First-principles data

[r²SCAN+rVV10] Al2Cu2SeTe3 (space group #5), (0 0 1)-oriented surface, outermost layer Cu, subsurface Te, from the bulk band edges: CBM depth below vacuum = 3.5 eV
[r²SCAN] Cs2NaInF6 (space group Fm-3m), (110) surface, ending in 2 F over Cs2NaInF2, from the bulk band edges: CBM depth below vacuum = 2.2 eV
[HSE] Bi3ScS6 (space group R-3), (11-20) surface, ending in Bi over S, from the bulk band edges: CBM depth below vacuum = 3.5 eV
[r²SCAN] Cs2RbCo(CN)6 (space group P21/c), (10-1) surface, ending in N (out of CN2) over CN (out of CN2) and N, from the bulk band edges: CBM depth below vacuum = 2.7 eV
[HSEsol] PS4Sc, two-dimensional structure: CBM depth below vacuum = 4.2 eV
[LDA] MgO6Si2Sn (space group #146), two-dimensional structure, 3-layer slab (remark: doubtful): CBM depth below vacuum = 1.1 eV
[HSE] Cd2CuInS4 (space group #121), (1 0 0)-oriented surface, 8.5 Å thick film: CBM depth below vacuum = 3.7 eV
[r²SCAN] La6S14Ti3 (space group #143), (10-10)-oriented surface, outermost layer S, subsurface S, La, TiS and S, from the bulk band edges: CBM depth below vacuum = 3.9 eV